DFT results

AlTaO4 (I41md) was studied in HSE06, where its volume of the unit cell equals 247.0 Å³ and its number of atoms in the cell equals 24.
Within PET-MAD-S 1.6+D3(BJ) (machine-learned potential), 4H-ZnS (P6_3mc, #186) is found to have a volume of the unit cell (8 atoms) of 154.3 Å³ and a volume per atom of 19.28 Å³.
Within r2SCAN, Ge3Si (R-3m) is found to have a volume of the unit cell (hexagonal axes) of 529.7 Å³ and a number of formula units Z of 6.
Within r2SCAN+D3(BJ), Cu3Ca2Sb (R-3m, #166) is found to have a volume of the unit cell (hexagonal axes) of 336.1 Å³, a number of formula units Z of 3 and a volume per atom of 18.67 Å³.
SnSe (R-3m, #166) was studied in HSE06+D3, where its volume of the unit cell (hexagonal axes) equals 322.0 Å³, its number of formula units Z equals 6 and its volume per atom equals 26.83 Å³.
Within MACE-MPA-0 (machine-learned potential), Zr4C3 (R-3m, #166) is found to have a volume of the unit cell (hexagonal axes, Z = 3) of 314.6 Å³.
Within PET-OMAD-S (machine-learned potential), half-Heusler PbAuY is found to have a volume of the unit cell of 305.8 Å³ and a number of atoms in the cell of 12.
Within r2SCAN, IrCo4S8 (C2/m, #12) is found to have a volume of the unit cell of 401.4 Å³, a number of atoms in the cell of 26 and a volume per atom of 15.44 Å³.
delta-Ni2Al3 was studied in EAM (force field), where its volume of the unit cell equals 78.68 Å³ and its number of formula units Z equals 1.
Within PET-OMat-S (machine-learned potential), KLiNb2Se4 (P-3m1) is found to have a volume of the unit cell of 167.3 Å³ and a number of atoms in the cell of 8.
Within r2SCAN+rVV10, La3PbC (Pm-3m) is found to have a volume of the unit cell of 141.8 Å³, a number of formula units Z of 1 and a volume per atom of 28.37 Å³.
Pb3SiGe4 (P3m1, #156) was studied in PBEsol, where its volume of the unit cell equals 229.6 Å³, its number of formula units Z equals 1 and its volume per atom equals 28.70 Å³.
Within r2SCAN, Li2LaCu4 (I4/mmm) is found to have a volume of the unit cell of 223.9 Å³ and a number of formula units Z of 2.
Within r2SCAN+rVV10, PbF2 (P-62c, #190) is found to have a volume of the unit cell of 281.3 Å³, a number of formula units Z of 6 and a volume per atom of 15.63 Å³.
Within LDA, hcp Ta (P6_3/mmc, #194) is found to have a volume of the unit cell of 35.32 Å³ and a number of atoms in the cell of 2.
Within HSE06, ZnNiY2Si2 (Pmm2, #25) is found to have a volume of the unit cell (6 atoms) of 114.0 Å³.
Within r2SCAN, zinc-blende GaN (F-43m, #216) is found to have a volume of the unit cell (8 atoms) of 91.50 Å³.
AlNaSe2 (I4/mcm, #140) was studied in r2SCAN, where its volume of the unit cell (16 atoms) equals 369.8 Å³.
AgAl (C2/m, #12) was studied in PET-MAD-S 1.6 (machine-learned potential), where its volume of the unit cell (Z = 4) equals 131.3 Å³ and its volume per atom equals 16.42 Å³.
Within r2SCAN, Mo5La (P4/mmm, #123) is found to have a volume of the unit cell (Z = 1) of 108.8 Å³.
Within PET-OMat-S (machine-learned potential), CuAu-ordered GaAlN2 is found to have a volume of the unit cell of 44.76 Å³, a number of formula units Z of 1 and a volume per atom of 11.19 Å³.
BC2N (Pmm2, #25) was studied in r2SCAN, where its volume of the unit cell equals 23.47 Å³, its number of atoms in the cell equals 4 and its volume per atom equals 5.868 Å³.
Within HSE03, MgCd3S3Se (P3m1) is found to have a volume of the unit cell (8 atoms) of 205.7 Å³.
1T-HfSe2 (P-3m1, #164) was studied in optB88-vdW, where its volume of the unit cell equals 76.11 Å³ and its number of atoms in the cell equals 3.
Within LDA, α-Tl is found to have a volume of the unit cell of 55.76 Å³, a number of atoms in the cell of 2 and a volume per atom of 27.88 Å³.
Within r2SCAN+U, Ti2CrF9 (C2, #5) is found to have a volume of the unit cell of 355.7 Å³ and a number of atoms in the cell of 24.
Within r2SCAN, InCu3Mg2 (Cmmm, #65) is found to have a volume of the unit cell (12 atoms) of 186.3 Å³.
La2Pd4AlSn3 (P-4m2) was studied in r2SCAN, where its volume of the unit cell equals 220.1 Å³ and its number of formula units Z equals 1.
Within r2SCAN+rVV10, HgTaS2 (Pbcm) is found to have a volume of the unit cell (16 atoms) of 343.4 Å³ and a volume per atom of 21.46 Å³.
Within r2SCAN, minrecordite CaZnC2O6 is found to have a volume of the unit cell (hexagonal axes, 30 atoms) of 321.0 Å³.
SnMg2PbO6 (R3, #146) was studied in HSE06, where its volume of the unit cell (hexagonal axes, Z = 3) equals 349.2 Å³.
cubic BSb was studied in PBEsol, where its volume of the unit cell (8 atoms) equals 143.3 Å³.